First-principles data

Q: What does DFT-r2SCAN give for tetragonal Mn2IrGe in P4/mmm?
A: The unit cell volume is 56.28 Å³, the number of formula units Z is 1 and the volume per atom is 14.07 Å³.

Task: estimate the PET-MAD-S 1.6 (machine-learned potential) result for Ag2CuAsTe4 in I-4.
Answer: unit cell volume (Z = 2) 478.0 Å³

Task: estimate the DFT-PBEsol result for tetragonal hafnium monosulfide in I41md.
Answer: unit cell volume 133.6 Å³ and number of atoms in the cell 8

Q: What does DFT-r2SCAN give for orthorhombic ScMn2Fe4In2Sn4 in Cmmm?
A: The unit cell volume (26 atoms) is 455.5 Å³.

Q: What does PET-OMAD-S (machine-learned potential) give for Sn4Si7C in Pm?
A: The unit cell volume is 264.0 Å³ and the number of atoms in the cell is 12.

Task: estimate the DFT-HSE06 result for Na4GaCl5 in C2/m.
Answer: unit cell volume (Z = 2) 475.2 Å³

Q: What does PET-OMat-S (machine-learned potential) give for tetragonal Mn2InAl in P4/mmm?
A: The unit cell volume is 60.41 Å³ and the number of formula units Z is 1.

Q: What does DFT-PBEsol give for cubic ScAgSn in F-43m?
A: The unit cell volume is 265.2 Å³ and the number of atoms in the cell is 12.

Task: estimate the DFT (LDA) result for CaAl2Si2-type BaCd2As2.
Answer: unit cell volume (Z = 1) 129.4 Å³

Task: estimate the DFT-PBEsol result for orthorhombic Hg3SeTe2 in Imm2.
Answer: unit cell volume 390.3 Å³ and number of atoms in the cell 12

Task: estimate the PET-OMAD-S+D3(BJ) (machine-learned potential) result for ZrSi4C5 in R3m.
Answer: unit cell volume (hexagonal axes) 336.8 Å³, number of formula units Z 3 and volume per atom 11.23 Å³

Task: estimate the r2SCAN+U+rVV10 result for monoclinic Tl3MnBr5 in C2/m.
Answer: unit cell volume 1080 Å³ and number of formula units Z 4

Task: estimate the optB86b-vdW result for monoclinic caesium tetrachlorogallate in Cc.
Answer: unit cell volume 743.0 Å³ and number of formula units Z 4

Q: What does DFT-r2SCAN give for orthorhombic ScNi6In6 in Immm?
A: The unit cell volume (Z = 2) is 416.0 Å³ and the volume per atom is 16.00 Å³.

Q: What does vdW-DF3-opt2 give for tetragonal Ta2S in P4/nmm?
A: The unit cell volume is 100.6 Å³ and the number of atoms in the cell is 6.

Task: estimate the DFT-PBEsol result for tetragonal HfZr2Mg3 in I4/mmm.
Answer: unit cell volume 503.7 Å³, number of atoms in the cell 24 and volume per atom 20.99 Å³

Task: estimate the DFT-PBEsol result for rhombohedral RbScTe2 in R-3m.
Answer: unit cell volume (hexagonal axes) 393.9 Å³, number of formula units Z 3 and volume per atom 32.83 Å³

Q: What does DFT-PBE give for rhombohedral AlBAs2 in R3m?
A: The unit cell volume (hexagonal axes) is 223.8 Å³ and the number of formula units Z is 3.

Q: What does DFT-PBE give for Pd in Fm-3m?
A: The unit cell volume (4 atoms) is 61.19 Å³.

Task: estimate the DFT-r2SCAN result for trigonal ZrTaCSn in P-3m1.
Answer: unit cell volume (Z = 2) 135.0 Å³

Q: What does DFT-r2SCAN give for hexagonal Re2Be in P63/mmc?
A: The unit cell volume is 78.12 Å³, the number of atoms in the cell is 6 and the volume per atom is 13.02 Å³.

Q: What does PET-OMAD-S (machine-learned potential) give for InGa4As4Sb in R3m?
A: The unit cell volume (hexagonal axes, 30 atoms) is 745.3 Å³.

Q: What does DFT-r2SCAN give for AuCu3-type ThIn3?
A: The unit cell volume is 105.6 Å³ and the number of formula units Z is 1.

Q: What does DFT (LDA) give for Pd6ZnHg in P-6m2?
A: The unit cell volume is 116.7 Å³ and the number of atoms in the cell is 8.